DFT results

zinc chromium vanadium oxide ZnCrVO4 in No. 74 by r²SCAN+U (remark: In frozen waves, with the same functional and other k-points, the mode nearest to the one at 1098i cm⁻¹ lies at 881i, so that frequency is doubtful) → bulk modulus 194 GPa